DFT results

r2SCAN meta-GGA run on monoclinic Co₃CsO₆ (space group C2/m, no. 12), neutral vacancy on the Co sublattice (site 2 of 2), simulation box of 30 atoms finished: mean radial displacement of the defect's first coordination shell (positive outward) = 0.176 angstrom, greatest distance moved by any host atom = 0.251 angstrom